* RhSi (P21/c): r²SCAN unit cell volume (Z = 4) 105.8 Å³
* CaSb2S3O (Cm): SevenNet-0 (machine-learned potential) cell volume 354.6 Å³, number of atoms in the cell 14
* Cr2Ca3O6 (C2/m): r2SCAN+U cell volume (Z = 2) 270.8 Å³, volume per atom 12.31 Å³
* Ge2Si (I4/mmm): GGA-PBEsol unit cell volume 109.4 Å³, number of atoms in the cell 6
* MgFeO(AsO4) (C2/c): r²SCAN conventional cell volume 378.6 Å³, number of formula units Z 4
* Pt2GeSi (Pmc21): PET-OMAD-S (machine-learned potential) unit-cell volume 124.1 Å³, number of formula units Z 2
* dhcp Al (P63/mmc): GGA-PBE unit cell volume 66.01 Å³, number of atoms in the cell 4
* TiWCP (P-6m2): PET-MAD-S 1.6 (machine-learned potential) unit-cell volume (Z = 2) 99.28 Å³, volume per atom 12.41 Å³
* GaIn2B2N5 (Cm): r²SCAN volume of the unit cell 204.2 Å³, number of formula units Z 2, volume per atom 10.21 Å³
* Cu4PdEr (F-43m): r²SCAN conventional cell volume (24 atoms) 338.4 Å³, volume per atom 14.10 Å³
* Ta2O5 (I4/mmm): MACE-MPA-0 (machine-learned potential) volume of the conventional unit cell (14 atoms) 265.5 Å³, volume per atom 18.97 Å³
* InNbO4 (Cmcm): GGA-PBEsol cell volume V 354.3 Å³, number of atoms in the cell 24, volume per atom 14.76 Å³
* AlGa4As2Sb3 (Imm2): r²SCAN unit cell volume 527.5 Å³, number of atoms in the cell 20, volume per atom 26.38 Å³
* Cd(H2PO4)2·2H2O (P21/c): r2SCAN+rVV10 volume of the conventional unit cell (Z = 2) 396.9 Å³, volume per atom 9.450 Å³
* Bi2Sn2Ni3 (C2/m): GGA-PBEsol cell volume (Z = 2) 264.9 Å³
* Sb4N6O (Pnnm): MACE-MPA-0 (machine-learned potential) volume of the conventional unit cell 505.2 Å³, number of atoms in the cell 22
* In4Pd25Mo3 (P4mm): r²SCAN unit cell volume 493.1 Å³, number of atoms in the cell 32, volume per atom 15.41 Å³
* TiW3 (P2/m): r2SCAN+rVV10 cell volume 62.62 Å³, number of formula units Z 1
* Bi4Ba8OF2 (I4/mmm): r2SCAN+rVV10 unit-cell volume 1048 Å³, number of formula units Z 2
* Cu2Pt3Ti (P2/m): r2SCAN+SOC volume of the conventional unit cell (Z = 1) 83.64 Å³
* Mo2W2Nb3 (R-3m): PET-OMAD-S (machine-learned potential) cell volume (hexagonal axes) 341.4 Å³, number of atoms in the cell 21
* LiNaSO4 (I-4): MACE-MPA-0 (machine-learned potential) conventional cell volume (14 atoms) 198.3 Å³
* Na2NCl (P-6m2): PET-MAD-S 1.6 (machine-learned potential) volume of the unit cell (8 atoms) 151.6 Å³
* GaZn2CaSi (I-4m2): LDA unit cell volume 172.2 Å³, number of atoms in the cell 10
* MnCo5Se8 (F-43m): r²SCAN conventional cell volume 1025 Å³, number of atoms in the cell 56
* YCaB2O6 (R-3): SevenNet-0 (machine-learned potential) conventional cell volume (hexagonal axes, 30 atoms) 379.3 Å³
* AlNiPdBa (R3m): LDA unit cell volume (hexagonal axes, 12 atoms) 255.5 Å³
* rock-salt ThP: r²SCAN cell volume 202.1 Å³, number of atoms in the cell 8
* Mo2TaRuSc17O36 (P1): r²SCAN conventional cell volume 643.5 Å³, number of atoms in the cell 57
* SrSn2S3 (C2/m): MACE-MPA-0 (machine-learned potential) cell volume 314.9 Å³, number of atoms in the cell 12
* NbTiN2 (I41/amd): LDA cell volume V 155.8 Å³, number of atoms in the cell 16
* CaAgZn2 (Fm-3m): MACE-MPA-0 (machine-learned potential) cell volume 317.3 Å³, number of atoms in the cell 16, volume per atom 19.83 Å³